Computed values

We ran r²SCAN on double perovskite Ba2YIrO6 and found that its volume of the unit cell is 583.6 Å³ and its number of formula units Z is 4.

We ran MS2 on Na2TlPS4 (I-42m) and found that its volume of the unit cell is 396.4 Å³ and its number of atoms in the cell is 16.